compound  space group  case  theory  remark  result
pyrochlore Lu2V2O7  -  uniaxially strained by +1.2% along [110]  r²SCAN  -  softest optical mode frequency at q = 0 (negative if unstable) -93.46 cm-1
BaYBO4  P21/m  -  r²SCAN  -  theoretical E_gap 5.16 eV
quartz (silicon dioxide)  P3221  aluminum–fluorine complex (Al_Si–F_O)  PBE0  -  (0/1+) level relative to the valence band maximum 0.46 eV; (2-/0) level relative to the valence band maximum 7.12 eV
CsTlInCl3  C2/m  -  r²SCAN+rVV10  -  indium electric field gradient (Vzz) -6.50 ×10²¹ V/m²; In quadrupolar asymmetry parameter ηQ 0.26; modulus of the indium nuclear quadrupole coupling e²Qq/h 121 MHz; highest In NQR frequency 20.1 MHz
Ge0.21As0.18Te0.47Se0.14 glass  -  -  r²SCAN+rVV10  a learned potential made the glass  dens. 5.115 g/cc; Young's modulus of elasticity 20.869 GPa; mean coordination number 2.620; mean bond length ⟨d⟩ 2.583 Å; formation energy relative to the pure elements 0.021 eV per atom
G-lanthanum disilicate  P21/c  La_i migration, ion charge: 3, path: the easiest  HSE06 on a learned potential's paths  -  migration barrier 1.91 eV
RbPu2F8  C2/m  -  r²SCAN+U  -  Bader volume averaged over Rb sites 24.3 Å3; Bader volume averaged over Pu sites 16.1 Å3; Bader volume averaged over F sites 14.5 Å3
TaNi2Se6  C2/m  -  r²SCAN+rVV10  -  Fermi-level DOS including spin-orbit effects 0.37 per eV per atom
LuTaS4  P2/c  -  MACE-MPA-0 (machine-learned potential)  -  bulk modulus 69 GPa
ZnAlSbTe  R3m  europium-on-zinc substitution, in the growth regime where the defect forms most readily  r²SCAN+rVV10 with HSE06 band edges  -  formation energy in the +1 charge state with the Fermi level at the valence band maximum 2.10 eV; formation energy in the 0 charge state with the Fermi level at the valence band maximum 1.99 eV; formation energy in the -1 charge state with the Fermi level at the valence band maximum 4.49 eV
wurtzite GaN  P63mc  Li on Ga's site next to interstitial F  r²SCAN  Li_Ga–F_i(0) can rearrange into a lower defect; Li_Ga–F_i can rearrange into a lower defect  acceptor ionization energy (1-/0) 0.53 eV
Ca2PdIn  P4/mmm  -  r²SCAN  -  heat of formation -0.60 eV per atom